| crystal | space group | method | energy width ΔE of the hyperbolic window [eV] | average imaginary part of the interband relative permittivity (800–2500 nm) |
|---|---|---|---|---|
| Ba2Pt4GeAs3 | P-4m2 | r2SCAN meta-GGA | 0.00 | 26 |
| Sc3IrPd2 | Cmmm | r2SCAN meta-GGA | 0.00 | 27 |
| trigonal Sc$_{4}$Pt$_{2}$Ag$_{3}$ | P$\bar{3}$m1 | r2SCAN meta-GGA | 0.00 | 45 |
| tetragonal Ni$_{5}$GaAl$_{2}$ | I4/mmm | r2SCAN meta-GGA | 0.00 | 27 |